Calculated properties

## C13H12Cl2FeN3O3 (space group P-1)
r²SCAN+rVV10 results
number of 2p electrons per nitrogen atom in filled states: 3.6
occupied N 2p band center relative to the valence band maximum: -4.52 eV
number of 1s electrons per hydrogen atom in filled states: 0.7
occupied H 1s band center relative to the valence band maximum: -5.84 eV
number of 3d electrons per iron atom in filled states: 5.8
occupied Fe 3d band center relative to the valence band maximum: -4.10 eV

## Fe4ZnC (space group C2/c)
DFT (r2SCAN) results
number of 3d electrons per iron atom in filled states: 6.7
band center ε_3d − EF of occupied Fe states: -2.87 eV
number of 3d electrons per zinc atom in filled states: 10
band center ε_3d − EF of occupied Zn states: -7.62 eV
number of 2p electrons per carbon atom in filled states: 3.5
band center ε_2p − EF of occupied C states: -5.74 eV

## Sr2GeSe4 (space group P21)
r²SCAN+rVV10 results
number of 4s electrons per germanium atom in filled states: 1.3
occupied Ge 4s band center relative to the valence band maximum: -9.45 eV
number of 4p electrons per germanium atom in filled states: 2.3
number of 4p electrons per selenium atom in filled states: 4.9
occupied Se 4p band center relative to the valence band maximum: -1.77 eV

## BaFe3(CO3)4 (space group R3)
r²SCAN+U results
number of 2p electrons per oxygen atom in filled states: 4.9
occupied O 2p band center relative to the valence band maximum: -4.75 eV

## C3H7N2NaO5 (space group P212121)
r²SCAN+rVV10 results
number of 2p electrons per carbon atom in filled states: 2.6
occupied C 2p band center relative to the valence band maximum: -4.76 eV
number of 2p electrons per oxygen atom in filled states: 4.6
occupied O 2p band center relative to the valence band maximum: -2.93 eV
number of 2p electrons per nitrogen atom in filled states: 2.9
occupied N 2p band center relative to the valence band maximum: -7.34 eV

## Ac4O2Se3F2 (space group P-3m1)
DFT (r2SCAN) results
number of 4p electrons per selenium atom in filled states: 4.5
occupied Se 4p band center relative to the valence band maximum: -1.00 eV
number of 2p electrons per fluorine atom in filled states: 5.3
occupied F 2p band center relative to the valence band maximum: -5.10 eV

## Ni(C2H8N2)(C2O4) (space group C2/m)
r²SCAN+rVV10 results
number of 2p electrons per nitrogen atom in filled states: 4.1
occupied N 2p band center relative to the valence band maximum: -5.86 eV
number of 1s electrons per hydrogen atom in filled states: 0.6
occupied H 1s band center relative to the valence band maximum: -6.29 eV
number of 3d electrons per nickel atom in filled states: 8.3
occupied Ni 3d band center relative to the valence band maximum: -1.58 eV

## Y2FeRu5B2 (space group P4/mbm)
DFT (r2SCAN) results
number of 2p electrons per boron atom in filled states: 2.4
band center ε_2p − EF of occupied B states: -3.63 eV

## CoSb3(PO4)6 (space group P1)
r²SCAN+U results
number of 3d electrons per cobalt atom in filled states: 6.7
occupied Co 3d band center relative to the valence band maximum: -4.51 eV
number of 5s electrons per antimony atom in filled states: 0.6
occupied Sb 5s band center relative to the valence band maximum: -10.45 eV
number of 5p electrons per antimony atom in filled states: 1.1
occupied Sb 5p band center relative to the valence band maximum: -7.06 eV

## NiInSn3 (space group C2/m)
DFT (r2SCAN) results
number of 3d electrons per nickel atom in filled states: 8.9
band center ε_3d − EF of occupied Ni states: -2.27 eV
number of 5s electrons per indium atom in filled states: 1.3
band center ε_5s − EF of occupied In states: -5.24 eV
number of 5p electrons per indium atom in filled states: 1.9
band center ε_5p − EF of occupied In states: -4.02 eV

## LaSc4Al5 (space group P4/mmm)
DFT (r2SCAN) results
number of 5d electrons per lanthanum atom in filled states: 2.4
band center ε_5d − EF of occupied La states: -1.93 eV
number of 4f electrons per lanthanum atom in filled states: 0.2
band center ε_4f − EF of occupied La states: -0.99 eV
number of 3d electrons per scandium atom in filled states: 2.0
band center ε_3d − EF of occupied Sc states: -1.84 eV

## NpPd2Si2 (space group I4/mmm)
DFT (r2SCAN) results
number of 3p electrons per silicon atom in filled states: 2.8
band center ε_3p − EF of occupied Si states: -3.47 eV